| Compound | Symmetry | System | Functional | Result |
|---|---|---|---|---|
| CoBiS | Pmn21 | +2.25% biaxial strain in the (010) plane | HSE | volume per atom 18.6 A^3/atom |
| cubic ZnAl5O8 | F-43m, no. 216 | - | r²SCAN | volume per atom 9.6 A^3/atom |
| ZnWO4 | P2/c | (010) surface | HSE06, as a correction to r2SCAN+rVV10 | surface ionization energy (HSE06) 8.14 eV; surface HSE06 electron affinity 3.74 eV |
| rhombohedral CaLaPS | R3m, no. 160 | - | r2SCAN+rVV10 | in-plane (ab) hole effective mass 1.1 m_e; c-axis hole effective mass 1.1 m_e |
| orthorhombic Gd2SbO2 | Cmce, no. 64 | - | HSE | calculated min. direct gap 1.09 eV |
| Sr2PdAu3Ga4 | P-4m2 | - | r²SCAN | D(EF) 0.46 per eV per atom |
| orthorhombic La3AlGa3 | Imm2, no. 44 | - | r²SCAN | electronic DOS in a window of about ±0.4 eV centered on the Fermi energy 0.745 states/eV per atom; modulus of rigidity (Hill average) 32.85 GPa; aggregate Young's modulus Y (VRH) 82.17 GPa; ΔE_mix vs. Immm La3Ga4 and Immm La3Al4 -13.91 meV per atom; isotropic Poisson ratio (VRH) 0.251; aggregate compressional wave velocity VP 4.123 km s⁻¹ |
| rhombohedral Mg8Mn3O11 | R-3m, no. 166 | temperature: 600 K | r2SCAN+U | a-axis κph within one 100 nm crystallite 6.4 W/(m K); single-grain lattice thermal conductivity κl (b axis, 100 nm grain) 6.4 W/(m K); phonon thermal conductivity in the c direction inside one 100 nm grain 3.2 W/(m K) |
| monoclinic TiS3 (001)/zinc-blende AlSb (110) stack | - | - | r2SCAN+rVV10 | work of separation 0.35 J/m2; minimum interfacial distance 2.25 angstrom; interfacial dipole energy 0.88 eV |
| SrBeNpN3 | P21/m | - | r²SCAN | energy of cohesion 5.34 eV/atom; ρ_calc 7.19 g cm⁻³; spin-orbit-corrected formation energy per atom -1.305 eV/atom |
| monoclinic BiCrO3 | - | - | r2SCAN+U shifted to the HSE06 gap | real part of the refractive index for E ∥ b at 589 nm 2.53; 589 nm refractive index along an indicatrix axis inclined at 30° to a 2.58; principal index of refraction at λ = 589 nm with vibration direction 48° from c 2.58 |
| cubic AgInCr4Te8 | F-43m, no. 216 | - | r2SCAN+rVV10 | magnitude of ms(Cr) with SOC 3.17 μB; magnitude of ms(Te) with SOC 0.14 μB; net spin moment with SOC 12.06 μB per formula unit |